| compound | space group | system | theory | result |
|---|---|---|---|---|
| U<sub>3</sub>Sb<sub>2</sub>Te | P-3m1 | - | r²SCAN+rVV10 | highest magnetic moment on any atom 2.69 μB; saturation magnetization 0.00 T; spin polarization ratio at the Fermi energy (absolute value) 0.00 %; FM stabilisation energy against the most favourable competing order -18 meV per magnetic atom |
| P6/mmm ZrB2(10-11) on Im-3m Fe(100) | - | - | r²SCAN+rVV10 | W<sub>sep</sub> 3.90 J/m²; shortest interatomic distance across the interface 2.06 Å; work function difference (film minus the substrate) 0.386 eV |
| ErNi2Ge2 | I4/mmm | - | r2SCAN meta-GGA | bulk modulus K 134 GPa |
| Al<sub>2</sub>InMn | P4/nmm | - | r2SCAN meta-GGA | enthalpy of formation -0.2 eV per atom |
| In<sub>2</sub>Pt<sub>2</sub>K | I4/mmm | - | r²SCAN+rVV10 | modulus of elasticity in shear 19 GPa; Young's modulus (Y) 53 GPa |
| gamma-cobalt orthosilicate | - | - | r²SCAN+U | Co-site V<sub>zz</sub> 11.4 ×10²¹ V/m²; cobalt electric field gradient (EFG) asymmetry parameter 0.09; Co NQCC (absolute value) 116 MHz; highest ν<sub>NQR</sub>(Co) 24.8 MHz; Si-site V<sub>zz</sub> -0.052 ×10²¹ V/m²; silicon electric field gradient (EFG) asymmetry parameter 0.24 |
| Fd-3m Si(111) on P-6m2 GaSe(0001) | - | - | r²SCAN+rVV10 | shortest interatomic distance across the interface 3.29 Å |
| AuSn3Se2 | I4/mmm | - | r²SCAN+rVV10 | D(E<sub>F</sub>) 0.27 per eV per atom |
| SnBa<sub>3</sub>O<sub>5</sub> | I4/mcm | - | r2SCAN meta-GGA | enthalpy of formation -2.5 eV per atom |
| BaC2O2N2 | R-3c | - | r2SCAN meta-GGA | cell volume per atom 14 Å³/atom |
| R-Nb2O5 | C2/m | (010) surface, 5.7 Å film | HSE06 hybrid DFT | surface energy γ 0.7 J/m² |
| SbSe<sub>2</sub> | R-3m | - | r²SCAN+rVV10 | enthalpy of formation -0.2 eV per atom |
| La<sub>2</sub>C<sub>2</sub>P<sub>4</sub>ClF | Pm | - | vdW-DF2 | cell volume per atom 24 Å³/atom |
| C<sub>12</sub>H<sub>8</sub>F<sub>3</sub>N<sub>3</sub>O | P-1 | - | r²SCAN+rVV10 | enthalpy of formation -0.3 eV per atom |
| MoO2F2 | Cmcm | at 300 K | r²SCAN+rVV10 | phonon frequency below which 50% of the heat is carried 101 cm⁻¹; phonon frequency below which 90% of the heat is carried 650 cm⁻¹ |
| ScCoRuAl | F-43m | - | r²SCAN + SOC | magnetic anisotropy constant K 0.25 MJ/m³; anisotropy energy E<sub>ani</sub> 0.090 meV per magnetic atom |
| K3Y2InS6 | C2/m | - | r²SCAN+rVV10 shifted to the HSE06 gap | refractive index at 589 nm normal to the ab plane 2.21; real part of the refractive index for E ∥ a at 589 nm 2.37; n<sub>b</sub>(589 nm) 2.37 |
| Al<sub>2</sub>Au<sub>2</sub>Zr | P4/nmm | - | r2SCAN meta-GGA | σ<sub>abs</sub>/V for a small spherical nanoparticle in water at λ = 400–700 nm 13 μm²/μm³; σ<sub>abs</sub>/V for a small spherical nanoparticle in water at λ = 700–1350 nm 7.0 μm²/μm³ |
| Au<sub>5</sub>Cu | P-62m | - | r2SCAN meta-GGA | enthalpy of formation 0.0 eV per atom |
| Ga<sub>5</sub>Co<sub>6</sub>Ge | Cmmm | - | r2SCAN meta-GGA | logarithmic volume derivative of the magnetic moment 1.88; B 186 GPa |
| LaYO<sub>3</sub>(110)/AlInN<sub>2</sub>(100) [wurtzite (11-20)] stack | - | - | r²SCAN+rVV10 | W<sub>sep</sub> 2.42 J/m²; shortest interatomic distance across the interface 1.77 Å; interface dipole -2.60 eV |
| Al<sub>3</sub>Cr<sub>4</sub> | I4/mmm | - | r2SCAN meta-GGA | σ<sub>abs</sub>/V for a small spherical nanoparticle in water at λ = 400–700 nm 8.4 μm²/μm³; σ<sub>abs</sub>/V for a small spherical nanoparticle in water at λ = 700–1350 nm 2.6 μm²/μm³ |
| Ti2Co2Sn | Cmmm | - | r2SCAN meta-GGA | D(E<sub>F</sub>) 0.60 per eV per atom |
| AlHfCu<sub>2</sub> | P6<sub>3</sub>/mmc | - | r2SCAN meta-GGA | elastic constant C<sub>11</sub> 258 GPa; elastic constant C<sub>12</sub> 97.5 GPa; elastic constant C<sub>13</sub> 86.0 GPa; elastic constant C<sub>33</sub> 263 GPa; elastic constant C<sub>44</sub> 80.2 GPa |